First-principles data

[r2SCAN+rVV10] TlSnSbBr6 (space group P4_2nm, No. 102): E above hull = 81 meV atom⁻¹, E_coh = 2.66 eV per atom, ρ_calc = 4.63 g/cm³, ΔH_f (incl. SOC) = -0.692 eV per atom